{"compound": "TaCl₃", "space_group": "C2/m", "method": "HSE06", "unit cell volume [Å³]": 433.0, "number of formula units Z": 4}
{"compound": "OsO₄", "space_group": "I4̄2m", "method": "PET-OMat-S+D3(BJ) (machine-learned potential)", "unit cell volume [Å³]": 165.1, "number of formula units Z": 2, "volume per atom [Å³]": 16.51}
{"compound": "Sc3Pd4In", "space_group": "R-3m", "method": "r²SCAN", "unit cell volume (hexagonal axes, Z = 3) [Å³]": 423.8}
{"compound": "Na5TlC12(BH4)2", "space_group": "P-3m1", "method": "r²SCAN", "unit cell volume (28 atoms) [Å³]": 323.7, "volume per atom [Å³]": 11.56}
{"compound": "Cu₃Co₄ZrO₁₂", "space_group": "Immm", "method": "r²SCAN+U", "unit cell volume (Z = 2) [Å³]": 355.6, "volume per atom [Å³]": 8.890}
{"compound": "Ca₄FeO₆", "space_group": "R3̄c", "method": "r²SCAN", "unit cell volume (hexagonal axes) [Å³]": 814.4, "number of formula units Z": 6}
{"compound": "delta-NbN", "method": "LDA", "unit cell volume (Z = 4) [Å³]": 81.77}
{"compound": "rhombohedral KAsF₆", "method": "PET-MAD-S 1.6 (machine-learned potential)", "unit cell volume (hexagonal axes) [Å³]": 329.0, "number of atoms in the cell": 24, "volume per atom [Å³]": 13.71}
{"compound": "RbK2OsO4", "space_group": "I-4m2", "method": "MACE-MPA-0+D3(BJ) (machine-learned potential)", "unit cell volume [Å³]": 290.1, "number of formula units Z": 2}
{"compound": "YAgSe₂", "space_group": "P4̄2₁m", "method": "GGA-PBEsol", "unit cell volume [Å³]": 187.8, "number of atoms in the cell": 8, "volume per atom [Å³]": 23.47}
{"compound": "CaHfO₃", "space_group": "R3c", "method": "r²SCAN", "unit cell volume (hexagonal axes) [Å³]": 390.3, "number of atoms in the cell": 30}
{"compound": "MgRhNiIn", "space_group": "F4̄3m", "method": "r²SCAN-L", "unit cell volume (16 atoms) [Å³]": 244.1}